Compound; Symmetry; Functional; Remark; Result
tetragonal C2La; -; rVV10; -; "unit cell volume 104.5 Å³; number of atoms in the cell 6"
Ba3La3AlGa2Si3; C2; HSEsol; -; "unit cell volume 707.3 Å³; number of formula units Z 2"
NSc3Sn; Pm-3m; r2SCAN; -; unit cell volume (Z = 1) 87.85 Å³
Ba2O6VW; P1; r²SCAN+U; -; "cell volume V (30 atoms) 409.8 Å³; volume per atom 13.66 Å³"
Cu2S3Sn; Fdd2; r2SCAN; -; "unit cell volume 1918 Å³; number of formula units Z 16; volume per atom 19.98 Å³"
PbSSeZn; Pmm2; PET-OMat-S (machine-learned potential); -; "cell volume 107.0 Å³; number of atoms in the cell 4"
Si3As2Se3; C2; r²SCAN+rVV10; -; "unit-cell volume 375.4 Å³; number of atoms in the cell 16"
Nb2W2Mo3; C2/m; PBEsol; -; "unit-cell volume 223.7 Å³; number of atoms in the cell 14; volume per atom 15.98 Å³"
GdNaSe2; R-3m; r²SCAN50; -; unit cell volume (hexagonal axes, 12 atoms) 312.2 Å³
Al4C4Si; P63mc; r2SCAN; -; "unit cell volume 201.6 Å³; number of formula units Z 2"
CuNi; P-6m2; PBEsol; -; "volume of the conventional unit cell 21.52 Å³; number of atoms in the cell 2"
InIr2Nb2Sb; I-42d; r2SCAN; -; unit cell volume (Z = 4) 477.1 Å³
HSbSi; P3m1; rev-vdW-DF2; -; unit-cell volume (Z = 1) 70.25 Å³
InMg2N4Sb; Pmn21; r²SCAN+rVV10; -; "unit cell volume 221.1 Å³; number of atoms in the cell 16"
Al3As8Ca6Ga; P1; r2SCAN; -; "unit cell volume 435.8 Å³; number of formula units Z 1; volume per atom 24.21 Å³"
MgRu2B2; P4/mbm; r2SCAN; -; unit-cell volume (Z = 2) 105.8 Å³
Ca5Sb4Zr2; P-4m2; r2SCAN; -; "volume of the unit cell 328.6 Å³; number of atoms in the cell 11"
CdF6Hf; R-3; PBEsol; -; "unit cell volume (hexagonal axes, 24 atoms) 446.4 Å³; volume per atom 18.60 Å³"
LiTaNbO5(OH); P1; r²SCAN+rVV10; -; "conventional cell volume (10 atoms) 105.6 Å³; volume per atom 10.56 Å³"
CaH2O12P4; P21/c; r2SCAN; -; "unit cell volume 489.4 Å³; number of formula units Z 2"
AuSe2Tl; I-42d; r²SCAN+rVV10; -; "unit cell volume 454.6 Å³; number of atoms in the cell 16"
Pt6Si3Ge; C2/m; PBE; -; "unit-cell volume (20 atoms) 313.5 Å³; volume per atom 15.68 Å³"
GaGe2Te2Tl; R3m; PBE+D3(BJ); -; "unit cell volume (hexagonal axes) 531.4 Å³; number of atoms in the cell 18"
VMo2; I4/mmm; OFR2; -; "unit cell volume 87.64 Å³; number of formula units Z 2"
C2GeN8SiSn2; Pm; PET-OMat-S+D3(BJ) (machine-learned potential); -; "unit-cell volume 156.1 Å³; number of formula units Z 1; volume per atom 11.15 Å³"
SmCo4B4; P42/n; r2SCAN; -; "unit-cell volume 183.6 Å³; number of formula units Z 2"
Fe3Ir; Pmmn; r2SCAN; doubtful: it relaxed to a cell whose proportions differ from the given one's by over 8%; "volume of the conventional unit cell 103.7 Å³; number of atoms in the cell 8"
AgAuBa4F2O4; C2/m; PBEsol; -; cell volume (Z = 2) 527.2 Å³
CaP4Pd2; I4/mmm; HISS; -; cell volume V (14 atoms) 262.6 Å³
AsIn4PSb2; Ama2; MACE-MPA-0 (machine-learned potential); -; "volume of the unit cell 1017 Å³; number of formula units Z 4"
Cd2BeTe3; P31; r²SCAN+rVV10; -; volume of the unit cell (Z = 3) 538.4 Å³
Nb6CuGa; Pm-3; r2SCAN; -; "unit cell volume 135.2 Å³; number of atoms in the cell 8"